DFT results

[DFT (PBEsol)] AgCdS4TlZn [No. 39] (remark: doubtful: the gap is so narrow that the bands may be inverted): hole effective mass m_h* harmonically averaged over directions = 0.128 m_0
[r2SCAN meta-GGA] Sb5WZr10 [No. 97]: L* value = 76, a* coordinate in CIELAB color space = 1, colour coordinate b* = 4, CIELAB chroma C* = 4
[r2SCAN+rVV10] C14H13N3O6 [No. 4]: E_form = -0.2 eV/atom
[r2SCAN+rVV10] Y6ZnSe4 [Cmcm]: calculated E_g = 0.0 eV
[r2SCAN meta-GGA] As14Cs10I2MoO2S2(101) slab [No. 1] (remark: perhaps lowered by a distortion): surface energy γ = 0.1 J/m2
[r2SCAN with spin–orbit coupling] Cs2PbO3 [Cmcm], holes (remark: The holes are so heavy that they may hop rather than move in bands, which the calculation assumes): Seebeck coefficient at 900 K and a carrier concentration of 1e+18 cm⁻³ = 879 μV/K, Seebeck coefficient at 900 K and a carrier concentration of 1e+19 cm⁻³ = 681 μV/K, Seebeck coefficient at 900 K and a carrier concentration of 1e+20 cm⁻³ = 483 μV/K, Seebeck coefficient at 900 K and a carrier concentration of 1e+21 cm⁻³ = 287 μV/K
[r2SCAN meta-GGA] CaMg2Sn2 [No. 129]: density of states at the Fermi level with spin-orbit coupling = 0.14 per eV per atom
[r2SCAN shifted to the HSE06 gap] BeMnS3Tl [No. 63]: index of refraction for a-polarized light (589 nm) = 3.46, n (E ∥ b, λ = 589 nm) = 3.05, c-axis refractive index at 589 nm = 2.88
[PBEsol+SOC] CrCu2InO4 [No. 12] (remark: not the ground state): net spin moment = 0.0 μ_B/atom
[r2SCAN+rVV10] Se6Sn2Ta [No. 12]: N_5s(E_F) of Sn in states/(eV·Sn atom) = 0.10, N_5p(E_F) of Sn in states/(eV·Sn atom) = 0.029, N_5d(E_F) of Ta in states/(eV·Ta atom) = 0.89, N_4p(E_F) of Se in states/(eV·Se atom) = 0.079
[r2SCAN meta-GGA] AlCu(010) slab [No. 62], top layer AlCu, then AlCu: half the trace of the surface stress tensor (tensile positive) = 3.7 N/m
[r2SCAN meta-GGA] Ga2LaMg [No. 62]: average Bader volume per La atom = 25.3 Å^3, average Bader volume per Mg atom = 8.1 Å^3, average Bader volume per Ga atom = 30.5 Å^3